tetragonal AlInP2 (112) [zincblende (110)] on tetragonal zinc silicon arsenide (110), lattice match 3 | r2SCAN+rVV10 with dielectric-dependent hybrid r2SCAN band edges (remark: not checked against measurements) | valence offset (film less substrate): -0.54 eV | conduction offset (film less substrate): 0.06 eV
(NH4)2FeCl5·H2O (Pnma) | r2SCAN+U+rVV10 | net moment: 0.00 μB per atom
Zr3IrGa3 (Cmcm, no. 63) | r2SCAN | interband ε2 (3 eV): 12 | interband ε2 (5 eV): 8.8
C4H5O3F3 (P-1, no. 2) | r2SCAN+rVV10 | gap slope with pressure: -70.5 meV/GPa | calculated gap slope with log volume: 0.93 eV | calculated least direct gap slope with log volume: 0.83 eV | hydrostatic bulk modulus: 13.1 GPa
Nb3W6Ta2Mo (Immm, no. 71) | r2SCAN+SOC | density of states within about 0.4 eV of the Fermi level: 0.572 states/eV per atom
C11H16ClNO2 (P-1, no. 2) | r2SCAN+rVV10 | mean electron mass: 38.00 electron masses
ScAuAl4Ge2 (R-3m, no. 166) | r2SCAN | field gradient Vzz (Sc): 0.06 ×10²¹ V/m² | field gradient's asymmetry (Sc): 0.00 | quadrupole coupling size (Sc): 0.330 MHz | highest NQR line (Sc): 0.071 MHz | field gradient Vzz (Ge): -1.93 ×10²¹ V/m² | field gradient's asymmetry (Ge): 0.00
Li3SbTe4 (I-42m, no. 121) | PBEsol (remark: without LO-TO splitting) | top optical phonon: 365 cm⁻¹
K2AgF5 (P4/mmm, no. 123) | PET-MAD-S 1.6 (machine-learned potential) | volume: 17.8 Å³ per atom
Sn2NbSe2Te4 (P3m1) | r2SCAN+D3(BJ) | energy of formation: -0.32 eV per atom
Sc2RuAl (102) (P4/mmm, no. 123) | r2SCAN | surface energy: 1.69 J/m²
a-(Al0.59Sc0.41)2O3 | r2SCAN with HSE06's shift (remark: a learned potential made the glass) | calculated Tauc gap: 5.75 eV | refractive index at 633 nm: 1.861
TlHgIrCl6 (P312, no. 149) | r2SCAN+rVV10 | energy above hull: 34 meV/atom | cohesive energy: 2.94 eV/atom | density: 5.32 g/cm³ | formation energy with spin-orbit coupling: -0.857 eV/atom
Ba6Bi3O (Cmc21, no. 36) | r2SCAN+rVV10 | states at the Fermi level per eV per atom of its element (Ba 5d): 0.32 | states at the Fermi level per eV per atom of its element (Bi 6s): 0.020 | states at the Fermi level per eV per atom of its element (Bi 6p): 0.085 | states at the Fermi level per eV per atom of its element (O 2p): 0.022
IrSnPb (P4/nmm), 1 + 1 superlattice | LDA | density of states within about 0.4 eV of the Fermi level: 0.419 states/eV per atom
HfB2O5 (P21/c) | optB88-vdW | energy of formation: -3.05 eV per atom
BiSbSe3 (P21/m) | HSE06 | calculated smallest direct gap: 1.012 eV
Na6ZrO5 (I4mm, no. 107) | r2SCAN | volume: 13.2 Å³ per atom
monolayer phosphorene on ZrSiS | r2SCAN+rVV10 | unrelaxed work of separation: 0.307 J/m² | spacing: 3.324 Å | work function of the contact: 4.821 eV | change of vacuum level on adding the sheet: -0.041 eV
Nb3CrB7 (Cmcm, no. 63) | r2SCAN | magnetisation: 0.12 T | spin polarisation at Fermi level: 8 %
double perovskite Pb2MgTeO6 (R-3, no. 148) | r2SCAN | nearest neighbours (Te–O): 1.93 Å | nearest neighbours (Mg–O): 2.09 Å | nearest neighbours (Pb–O): 2.63 Å
NiAgIn4 (P4/mmm, no. 123) | r2SCAN | nearest neighbours (Ni–In): 2.68 Å | nearest neighbours (Ag–In): 2.85 Å
Pb2ZrTiO6 (R3m, no. 160), aluminum at the zirconium position, in the growth that favours it most | r2SCAN with HSE06 band edges (remark: further charges may be stable) | formation energy with Fermi level at valence band top (charge +1): 1.20 eV | formation energy with Fermi level at valence band top (charge -1): 1.87 eV
BePo (P63mc, no. 186), temperature: 300 | r2SCAN | lattice thermal conductivity along c at 300 K by the Boltzmann equation in r2SCAN: 35.10 W/(m K)
Fr2CoF5 (Pmmm, no. 47) | r2SCAN+U | mean Bader basin volume (Fr): 38.3 Å³ | mean Bader basin volume (Co): 7.3 Å³ | mean Bader basin volume (F): 15.3 Å³
Na2MgCrF7 (Imma, no. 74) | HSE06 | sizes of the largest moments within atomic spheres (Cr): 2.43 μB
Nb5V5Pd2 (Pmma, no. 51), 2 + 2 superlattice | PET-OMAD-S (machine-learned potential) | shear modulus (Hill average): 44.30 GPa | Young's modulus (Hill average): 122.4 GPa | Poisson's ratio (Hill average): 0.381 | longitudinal speed of sound in a polycrystal: 5.222 km/s | transverse speed of sound in a polycrystal: 2.288 km/s | elastic Debye temperature: 310.2 K
K4TlNp3O12 (Im-3m) | r2SCAN | sizes of spin moments (with spin-orbit coupling, Tl): 0.15 μB | sizes of spin moments (with spin-orbit coupling, Np): 0.98 μB
Zr2Mo3Co (R-3m, no. 166) | r2SCAN | electrons per atom (filled shells, Zr 4d): 2.9 | band centre from the Fermi level (filled shells, Zr 4d): -1.84 eV | electrons per atom (filled shells, Mo 4d): 5.3 | band centre from the Fermi level (filled shells, Mo 4d): -2.31 eV | electrons per atom (filled shells, Co 3d): 7.7 | band centre from the Fermi level (filled shells, Co 3d): -2.34 eV
Ca2Pt3AuAl4 (P-4m2, no. 115) | r2SCAN | absorption of a small sphere in water (400 to 700 nm): 29 μm²/μm³ | absorption of a small sphere in water (700 to 1350 nm): 3.4 μm²/μm³
Mn5Co (Cmmm, no. 65) | r2SCAN+SOC | orbital moments (spins along a, Co): 0.053 μB | orbital moments (spins along c, Co): 0.053 μB
CaMgNi2In4 (Amm2), (010) surface, 4.2 Å film | N12 | work function: 3.11 eV